Computed values

crystal  symmetry  case  method  remark  result
Y$_{4}$CoAl$_{3}$W$_{4}$O$_{24}$  P1  -  r2SCAN+rVV10  -  G 112 GPa; Young's modulus E 282 GPa
Ca$_{6}$SnSiO$_{2}$  P4/mmm  under biaxial strain of -1.2% in the (110) plane  WC  -  calculated band gap E$_{g}$ 0.00 eV
GeSiS3  P21/c  interstitial Si  r2SCAN+rVV10 with HSE06 band edges  -  E$_{ZPL}$ (electron capture, initial charge +2) 1.50 eV; Franck–Condon shift for electron capture at charge +2 0.71 eV; ⟨ħω⟩ (e⁻ capture, initial q = +2) 14 meV; lower bound on the Huang–Rhys factor S for electron capture in charge state +2 51.2; classical energy barrier to non-radiative electron capture by the defect in charge state +2 0.22 eV; emission peak energy for radiative electron capture in charge state +2 0.78 eV
intermetallic MgCoRuSn  F-43m  -  r2SCAN + spin-orbit coupling  -  anisotropy constant K 0.28 MJ/m³; magnetic anisotropy ΔE 0.11 meV per magnetic atom
YOF (yttrium oxide fluoride)  P2$_{1}$/c  missing oxygen atom  r2SCAN with HSE06 band edges  further charges may be stable  (-1/-2) thermodynamic transition level above the valence band edge 6.29 eV; (-1/-2) thermodynamic transition level below the conduction band edge 0.36 eV
CsCl-type iron monosilicide  -  under biaxial strain of +0.5% in the (111) plane  vdW-DF3-opt2  -  average volume per atom 10.3 Å³ per atom
CsBiO$_{2}$ (cesium bismuth oxide)  C2/c  -  r²SCAN  -  ρ 6.32 g/cm³; energy above the lowest-energy combination of other phases -16 meV per atom; cohesive energy 3.62 eV/atom
Sr$_{4}$Mn$_{3}$O$_{10}$ (strontium manganese oxide)  I4/mmm  -  r2SCAN+U  -  hole effective mass in the ab plane 1.1 m_0
Ni$_{4}$GaB (nickel gallium boride)  Immm  -  r²SCAN  -  Ga-site V$_{zz}$ -3.33 ×10²¹ V/m²; electric field gradient asymmetry η at the gallium nucleus 0.31; Ga quadrupolar coupling constant C$_{Q}$ (absolute value) 13.8 MHz; highest ν$_{NQR}$(Ga) 7.00 MHz; B-site V$_{zz}$ 0.44 ×10²¹ V/m²; electric field gradient asymmetry η at the boron nucleus 0.02
ScSb3S6  P21/m  holes  r2SCAN + spin-orbit coupling  The undoped crystal's own electrons and holes change the coefficient by 10 μV/K or more up to 10¹⁸ per cm³ at 900 K, and the second set's often at heavier doping and lower temperature too. Those values hang on the gap, and on giving electrons and holes the same relaxation time. r2SCAN usually makes a gap too narrow. HSE06 gives these bands a gap of 1.38 eV  maximum power factor divided by relaxation time at room temperature 5.2 ×10¹⁰ W/(m K² s); maximum power factor divided by relaxation time at 600 K 9.9 ×10¹⁰ W/(m K² s); maximum power factor divided by relaxation time at 900 K 13 ×10¹⁰ W/(m K² s)
Si3As4  I-42m  -  r2SCAN+rVV10  -  bulk modulus B 64 GPa
Ca2HfRuO6  Cc  -  r²SCAN  -  bulk modulus B 178 GPa
HfP$_{2}$ (hafnium diphosphide)  Pnma  electrons  HSE06 + spin-orbit coupling  -  maximum power factor divided by relaxation time at room temperature 0.33 ×10¹⁰ W/(m K² s); maximum power factor divided by relaxation time at 600 K 2.6 ×10¹⁰ W/(m K² s); maximum power factor divided by relaxation time at 900 K 7.4 ×10¹⁰ W/(m K² s)
AgZn(SeO4)2  C2/m  -  r²SCAN  -  magnetization M 0.00 μB per atom
CuFeI$_{2}$Cl$_{2}$  P1  -  r2SCAN+U+rVV10  -  hole effective mass along a direction 20° from [101] 2.7 m_0; m$_{h}$* (25° from b*) 5.0 m_0; hole effective mass along a direction 14° from [11−1] 8.8 m_0
alpha-quartz silicon dioxide  P3$_{2}$21  defect pair of a hafnium dopant on a silicon site and a carbon dopant on a silicon site  HSE  C_Si–Hf_Si can rearrange into a lower defect  metastable (0/-1) thermodynamic transition level above the valence band edge 6.93 eV; metastable (0/-1) thermodynamic transition level below the conduction band edge 0.86 eV
hieratite (potassium silicofluoride)  -  electrons  r2SCAN + spin-orbit coupling  -  thermopower S with 1e+18 carriers/cm³ at room temperature -420 uV/K; thermopower S with 1e+19 carriers/cm³ at room temperature -228 uV/K; thermopower S with 1e+20 carriers/cm³ at room temperature -76 uV/K
CuInCr4S8  F-43m  -  r²SCAN  -  formation energy from the elements -0.98 eV/atom
Y$_{2}$RhAs (yttrium rhodium arsenide)  Amm2  -  r²SCAN  -  reflectance at a wavelength of 450 nm 47 %; reflectance at a wavelength of 550 nm 46 %; reflectance at a wavelength of 633 nm 46 %; reflectance at a wavelength of 650 nm 46 %
Y10Sn3Sb3  P-62m  -  r²SCAN  -  unscreened plasma frequency 2.00 eV; root-mean-square Fermi velocity 2.64 ×10⁵ m/s; ρ$_{0λ}$ product 34.5 ×10⁻¹⁶ Ω m²; lowest free-carrier plasma energy 1.95 eV; largest intraband plasma frequency 2.10 eV; ρλ product along the best axis 32.7 ×10⁻¹⁶ Ω m²
BaLa2O4  Pnma  electrons  r2SCAN + spin-orbit coupling  -  maximum power factor divided by relaxation time at room temperature 4.3 ×10¹⁰ W/(m K² s); maximum power factor divided by relaxation time at 600 K 11 ×10¹⁰ W/(m K² s); maximum power factor divided by relaxation time at 900 K 17 ×10¹⁰ W/(m K² s)
HgC$_{3}$NH$_{4}$Cl$_{2}$  P-1  -  r2SCAN+rVV10  -  electron density-of-states effective mass 2.3 m_0; N$_{c}$ at room temperature 8.5e+19 cm⁻³; ΔE to next CB 0.71 eV; hole effective mass 1.6 m_0; valence-band density-of-states effective mass 2.5 m_0; effective density of states in the valence band at room temperature 9.7e+19 cm⁻³
MnH2Se2  C2/m  -  r2SCAN+rVV10  -  occupation n_3d per Mn atom 5.3; normalized first moment of the occupied Mn 3d projected density of states about E$_{F}$ -3.86 eV; occupation n_1s per H atom 1.0; normalized first moment of the occupied H 1s projected density of states about E$_{F}$ -5.77 eV; occupation n_4p per Se atom 4.5; normalized first moment of the occupied Se 4p projected density of states about E$_{F}$ -3.30 eV
Li2Au2Ni  Pmmn  2 + 2 superlattice  GGA-PBEsol  -  mean Li–neighbor distance (12 nearest neighbors) 2.734 Å
PbB$_{12}$H$_{12}$  P31c  -  r²SCAN  -  hole effective mass in the ab plane 6.8 m_0; hole effective mass along c 2.2 m_0
Zr$_{6}$P$_{5}$ (zirconium phosphide)  C2/m  -  r²SCAN  -  N(E$_{F}$) 0.48 per eV per atom
SrSnVO$_{5}$ (strontium tin vanadium oxide)  C2/c  -  HSE  -  clamped-ion dielectric permittivity ε(∞) 3.80; n 1.95; double refraction 0.121; reflectance R (hν < E$_{g}$) 0.104; high-frequency polarizability α$_{∞}$ 12.7 Å³ per formula unit
RaTe2  I4/mcm  -  r2SCAN+rVV10  -  CBM effective mass 0.42 m_0
LaCu$_{2}$O$_{4}$ (lanthanum copper oxide)  C2/c  -  GW (G0W0@r2SCAN)  -  renormalisation factor Z at the valence-band maximum 0.66; spectral weight of the quasiparticle peak at the CBM 0.66
EuOF  R-3m  -  r²SCAN  -  per-axis rms displacement of Eu atoms from equilibrium at 298 K 0.062 Å; per-axis rms displacement of O atoms from equilibrium at 298 K 0.076 Å; per-axis rms displacement of F atoms from equilibrium at 298 K 0.088 Å
Ca$_{2}$Pt$_{3}$O$_{8}$ (calcium platinum oxide)  C2/m  -  r²SCAN  -  electron density-of-states effective mass 4.1 m_0; N$_{c}$ at room temperature 2.1e+20 cm⁻³; ΔE to next CB 0.37 eV; hole effective mass 5.4 m_0; valence-band density-of-states effective mass 7.1 m_0; effective density of states in the valence band at room temperature 4.7e+20 cm⁻³
Bi4Ti3O12  Pc  -  r²SCAN  -  electronic contribution to the dielectric constant from r2SCAN 6.24